Computed values

Task: estimate the HSE12s result for Co3AsTe4 in I-42m, no. 121.
Answer: unit-cell volume (16 atoms) 487.9 Å³

Task: estimate the r²SCAN+D3(BJ) result for LaI2 in I4/mmm.
Answer: volume of the conventional unit cell 217.6 Å³ and number of atoms in the cell 6

Task: estimate the PET-MAD-S 1.6 (machine-learned potential) result for CsBa2F5 in I4/mmm.
Answer: conventional cell volume (16 atoms) 347.0 Å³

Task: estimate the SevenNet-0 (machine-learned potential) result for CuIr7 in Fm-3m.
Answer: cell volume V (32 atoms) 460.8 Å³

Task: estimate the vdW-DF3-opt2 result for GeTe2 in Pa-3, no. 205.
Answer: unit-cell volume (Z = 4) 368.9 Å³

Task: estimate the DFT (r2SCAN) result for Ta3W4 in I4/mmm, no. 139.
Answer: cell volume (14 atoms) 233.5 Å³

Q: What does hybrid DFT (HSE06) give for Ge3As4 in I-43d, no. 220?
A: The unit-cell volume is 641.8 Å³ and the number of atoms in the cell is 28.

Task: estimate the PET-OMat-S (machine-learned potential) result for Pd2Au3 in P4/mmm, no. 123.
Answer: unit cell volume 169.1 Å³ and number of atoms in the cell 10

Task: estimate the DFT (r2SCAN) result for ScAlO3 in R32, no. 155.
Answer: cell volume (hexagonal axes) 301.8 Å³ and number of atoms in the cell 30

Task: estimate the DFT (LDA) result for CrN in P63/mmc, no. 194.
Answer: volume of the conventional unit cell 61.15 Å³ and number of atoms in the cell 8

Task: estimate the r²SCAN+D3(BJ) result for C4H10Br2AuN10 in P-1, no. 2.
Answer: cell volume (Z = 1) 309.7 Å³

Q: What does DFT-PBEsol give for ZrTi4Co in P4/mmm, no. 123?
A: The cell volume is 96.85 Å³ and the number of formula units Z is 1.

Task: estimate the DFT-PBE result for AcAlSi in P-6m2.
Answer: unit cell volume (Z = 1) 75.18 Å³ and volume per atom 25.06 Å³

Task: estimate the DFT-PBEsol result for garnet-type Na3Ga3Te2O12.
Answer: unit-cell volume (Z = 8) 1909 Å³

Q: What does DFT (LDA) give for SnPbZn2SeTe3 in Pm?
A: The cell volume (Z = 1) is 233.9 Å³.

Q: What does r²SCAN+U give for Ca2V2O7 in P21/c, no. 14?
A: The unit cell volume is 650.3 Å³ and the number of atoms in the cell is 44.

Task: estimate the r²SCAN+rVV10 result for RbAlC in C2/m, no. 12.
Answer: cell volume V (12 atoms) 279.0 Å³

Task: estimate the r²SCAN+rVV10 result for H20Si17O7F14 in P1, no. 1.
Answer: unit cell volume (Z = 1) 865.4 Å³ and volume per atom 14.92 Å³

Task: estimate the r²SCAN+rVV10 result for C12H12FeN10O2 in P21/c.
Answer: cell volume (Z = 2) 671.9 Å³

Task: estimate the DFT-PBE result for Hf9ReMn3As in P63/mmc, no. 194.
Answer: unit cell volume 529.8 Å³ and number of formula units Z 2

Task: estimate the rev-vdW-DF2 result for YNbO4 in P2/c, no. 13.
Answer: volume of the conventional unit cell (Z = 2) 148.0 Å³ and volume per atom 12.33 Å³

Task: estimate the DFT (r2SCAN) result for Nb7Mo5 in Cmmm.
Answer: volume of the unit cell (24 atoms) 405.8 Å³ and volume per atom 16.91 Å³

Q: What does MS2 give for Zr3Pt in Pm-3n, no. 223?
A: The unit cell volume (8 atoms) is 158.4 Å³.

Task: estimate the MACE-MPA-0 (machine-learned potential) result for RuAl in R-3m, no. 166.
Answer: unit cell volume (hexagonal axes, 6 atoms) 83.62 Å³

Task: estimate the PET-OMAD-S (machine-learned potential) result for SrPd2SiAs in I4mm, no. 107.
Answer: unit cell volume 185.5 Å³, number of formula units Z 2 and volume per atom 18.55 Å³

Task: estimate the PET-OMAD-S (machine-learned potential) result for Ga2AlP3 in Imm2.
Answer: volume of the conventional unit cell (Z = 2) 242.8 Å³

Q: What does DFT (LDA) give for Fe2Co2Al in R-3m, no. 166?
A: The volume of the unit cell (hexagonal axes, Z = 3) is 161.8 Å³.

Task: estimate the DFT (r2SCAN) result for MgAuSn in P63mc, no. 186.
Answer: unit cell volume (6 atoms) 133.6 Å³

Q: What does DFT-PBEsol give for CdSnGe2O7 in C2, no. 5?
A: The unit-cell volume is 285.5 Å³ and the number of atoms in the cell is 22.

Q: What does r²SCAN+U give for Y3Mn2Sb3O14 in R-3m, no. 166?
A: The unit cell volume (hexagonal axes) is 818.4 Å³ and the number of atoms in the cell is 66.

Q: What does MACE-MPA-0 (a learned potential that was trained on PBE), at its own relaxed structure and not DFT's give for half-Heusler TiNiSn in F-43m, no. 216?
A: The volume of the unit cell is 210.5 Å³ and the number of formula units Z is 4.

Q: What does DFT (r2SCAN) give for AlCr2AsO8 in Imm2, no. 44?
A: The unit cell volume (24 atoms) is 220.3 Å³ and the volume per atom is 9.180 Å³.